Calculated properties

When MoRu₂ in C2/m is calculated with r²SCAN, the conventional cell volume is 170.4 Å³ and the number of formula units Z is 4. When Cu₂Zn₃ in R3̄m is calculated with r2SCAN+SOC, the conventional cell volume (hexagonal axes, Z = 3) is 190.7 Å³. We ran TM on MgZr in P-3m1 and found that its conventional cell volume is 91.23 Å³, its number of formula units Z is 2 and its volume per atom is 22.81 Å³. When Y4Si12O5 in P-3m1 is calculated with r²SCAN, the conventional cell volume (Z = 1) is 370.4 Å³. When KHgAs in P63/mmc is calculated with HSEsol, the conventional cell volume is 175.6 Å³, the number of formula units Z is 2 and the volume per atom is 29.26 Å³. When NbMoSe₃Te in Imm2 is calculated with r2SCAN+D3(BJ), the conventional cell volume (24 atoms) is 541.4 Å³ and the volume per atom is 22.56 Å³. We ran r²SCAN on Ca₂MgNi₃As₄ in P4̄m2 and found that its conventional cell volume (Z = 1) is 173.8 Å³ and its volume per atom is 17.38 Å³. When Ba4N2HBr in R-3m is calculated with r²SCAN, the conventional cell volume (hexagonal axes) is 639.6 Å³, the number of formula units Z is 3 and the volume per atom is 26.65 Å³. We ran GGA-PBEsol on Mg4GeSe5 in I4/m and found that its conventional cell volume (20 atoms) is 412.0 Å³. We ran r2SCAN+U+rVV10 on KAg₂MnBr₈ in P1̄ and found that its conventional cell volume (Z = 1) is 357.8 Å³. We ran LDA on Hf₂S in P6₃/mmc and found that its conventional cell volume is 110.5 Å³ and its number of formula units Z is 2. We ran optB88-vdW on LaNi₁₂B₆ in Cmc2₁ and found that its conventional cell volume (Z = 4) is 791.9 Å³. We ran revTPSS on Cu3Au-type PtCu₃ and found that its conventional cell volume is 49.36 Å³ and its number of formula units Z is 1. When NaMg₂InSe₄ in I4̄2m is calculated with vdW-DF3-opt2, the conventional cell volume (Z = 2) is 454.4 Å³. We ran r²SCAN on NbB₂ in R3̄m and found that its conventional cell volume (hexagonal axes) is 95.07 Å³ and its number of formula units Z is 3. We ran MACE-MPA-0 (machine-learned potential) on EuPdPtAs₂ in P4/nmm and found that its conventional cell volume is 199.3 Å³ and its number of formula units Z is 2. When Ru₉Rh in P6̄m2 is calculated with GGA-PBEsol, the conventional cell volume is 133.3 Å³, the number of atoms in the cell is 10 and the volume per atom is 13.33 Å³. When InGaTeSe in Ima2 is calculated with r²SCAN, the conventional cell volume is 458.0 Å³ and the number of formula units Z is 4. We ran WC on C in Fd-3m and found that its conventional cell volume is 46.00 Å³ and its number of atoms in the cell is 8. We ran r²SCAN on Ni₃Cu in R3̄m and found that its conventional cell volume (hexagonal axes) is 386.3 Å³, its number of atoms in the cell is 36 and its volume per atom is 10.73 Å³. When PrNiBC in P4/nmm is calculated with r²SCAN, the conventional cell volume is 107.0 Å³ and the number of atoms in the cell is 8. When wurtzite InAs in P6₃mc is calculated with LDA, the conventional cell volume is 109.2 Å³ and the number of atoms in the cell is 4. When KNaAg2C4N4 in P2/m is calculated with HSE, the conventional cell volume is 262.0 Å³, the number of formula units Z is 1 and the volume per atom is 21.83 Å³. We ran PET-MAD-S 1.6 (machine-learned potential) on Zn₂ZrF₈ in C2/m and found that its conventional cell volume is 279.8 Å³, its number of atoms in the cell is 22 and its volume per atom is 12.72 Å³. When 3R-ZrCl₂ in R3m is calculated with r2SCAN+D4, the conventional cell volume (hexagonal axes, 9 atoms) is 196.7 Å³. When Ca₅MgCu₂ in Immm is calculated with r²SCAN, the conventional cell volume is 497.3 Å³ and the number of formula units Z is 2. When HfPt₂Se₄Te₂ in Cm is calculated with r2SCAN+D3(BJ), the conventional cell volume is 438.8 Å³, the number of formula units Z is 2 and the volume per atom is 24.38 Å³. We ran PET-MAD-S 1.6 (machine-learned potential) on Rb₂PtF₅ in P4/mmm and found that its conventional cell volume is 156.4 Å³ and its number of formula units Z is 1. We ran r2SCAN+D3(BJ) on NbSBr2 in C2 and found that its conventional cell volume (16 atoms) is 419.6 Å³. We ran GGA-PBEsol on NiCu2Al in F-43m and found that its conventional cell volume (Z = 4) is 185.3 Å³ and its volume per atom is 11.58 Å³. We ran PET-OMat-S (machine-learned potential) on cubic TiS2 in Fd-3m and found that its conventional cell volume is 948.9 Å³ and its number of atoms in the cell is 48. We ran MACE-MPA-0 (machine-learned potential) on NiAs-type BaO and found that its conventional cell volume (Z = 2) is 86.53 Å³ and its volume per atom is 21.63 Å³.